YSb2O4Cl in P42_12 was studied in r²SCAN, where its unit cell volume (Z = 4) equals 535.4 Å³.